Simulation summary

Ho₂Si₄CN₆ (P2₁/c, #14), H interstitial defect by r2SCAN with HSE06 band edges (remark: 4f levels left out) → transition level ε(1+/1-) measured from the VBM 2.71 eV, transition level ε(1+/1-) measured down from the CBM 1.71 eV
LuHSe (P6̄m2, #187) by r²SCAN → in-plane (ab) electron effective mass 0.21 m_e, c-axis electron effective mass 0.58 m_e
TiPt₂ (Immm, #71), (001) slab by r²SCAN → E_vac − EF 5.03 eV
TaCuGe2 (P4/nmm) by r²SCAN → cell length a 3.671 Å, c-axis lattice parameter 8.941 Å